{"compound": "La5Ru2Pt2", "space_group": "Cmce, orthorhombic", "method": "r²SCAN", "states at Fermi level with spin-orbit coupling [per eV per atom]": 0.68, "cohesive energy with spin-orbit coupling [eV/atom]": 5.28}
{"compound": "Sr6AlSb2", "space_group": "P-62m, hexagonal", "method": "r²SCAN+rVV10", "states at Fermi level with spin-orbit coupling [per eV per atom]": 0.32}
{"compound": "Ba2Au4Sn3Ge", "space_group": "P-4m2", "method": "r²SCAN", "states at Fermi level with spin-orbit coupling [per eV per atom]": 0.42}
{"compound": "V4GaSnN2", "space_group": "P-6m2, hexagonal", "method": "r²SCAN", "states at Fermi level with spin-orbit coupling [per eV per atom]": 0.51}
{"compound": "Na2Au2Zn", "space_group": "Immm", "method": "r²SCAN", "states at Fermi level with spin-orbit coupling [per eV per atom]": 0.29}
{"compound": "CsCl-type NpTe", "method": "r²SCAN+rVV10", "states at Fermi level with spin-orbit coupling [per eV per atom]": 0.33}
{"compound": "Zr4Ru3Ir", "space_group": "Pmmm, orthorhombic", "method": "r²SCAN", "states at Fermi level with spin-orbit coupling [per eV per atom]": 0.46, "cohesive energy with spin-orbit coupling [eV/atom]": 6.63}
{"compound": "Ta2MnFe", "space_group": "P4/mmm", "method": "r²SCAN", "states at Fermi level with spin-orbit coupling [per eV per atom]": 0.58, "cohesive energy with spin-orbit coupling [eV/atom]": 5.81}
{"compound": "Ca3Mg4Pt4", "space_group": "Immm, orthorhombic", "method": "r²SCAN", "states at Fermi level with spin-orbit coupling [per eV per atom]": 0.33, "cohesive energy with spin-orbit coupling [eV/atom]": 3.86}
{"compound": "Mg2Zn3Sn", "space_group": "P6_3/mmc, hexagonal", "method": "r²SCAN", "states at Fermi level with spin-orbit coupling [per eV per atom]": 0.30}
{"compound": "Hf6NiP2", "space_group": "P-62m, hexagonal", "method": "r²SCAN", "states at Fermi level with spin-orbit coupling [per eV per atom]": 0.64, "cohesive energy with spin-orbit coupling [eV/atom]": 6.10}
{"compound": "Y2Pt3", "space_group": "C2/m, monoclinic", "method": "r²SCAN", "states at Fermi level with spin-orbit coupling [per eV per atom]": 0.53, "cohesive energy with spin-orbit coupling [eV/atom]": 5.95}